K4Au2PBi in Amm2, -1% uniaxial strain along [100] by LAK → mean electron effective mass 0.39 electron masses